DFT results

Calculations on Ti5CO2N2 in R-3m with r2SCAN meta-GGA yield an electron occupation of the 3d subshell per titanium atom of 2.6, a DOS-weighted average of E − EF over occupied Ti 3d states of -3.72 eV, an electron occupation of the 2p subshell per carbon atom of 3.4, a DOS-weighted average of E − EF over occupied C 2p states of -4.19 eV, an electron occupation of the 2p subshell per oxygen atom of 5.0 and a DOS-weighted average of E − EF over occupied O 2p states of -7.09 eV.